First-principles data

SmCd2 (P6/mmm, hexagonal) / r2SCAN / C11: 128 GPa / C12: 39.1 GPa / C13: 38.9 GPa / C33: 59.4 GPa / C44: 25.4 GPa